Simulation summary

RhAg4 in I4/m, -2.4% uniaxial strain along [001] by PBEsol+DMFT → electronic specific heat coefficient 6.355 mJ/(mol K²)
orthorhombic Nb3 O12 Ta2 in Pbcn by r2SCAN meta-GGA → energy above hull (E_hull) 98 meV/atom, cohesive energy per atom 6.94 eV/atom, density of states at the Fermi level 0.32 per eV per atom, unenhanced Sommerfeld coefficient γ 12.6 mJ/(mol K²), crystallographic density D_x 4.46 g cm⁻³, DFT+SOC formation energy -2.860 eV/atom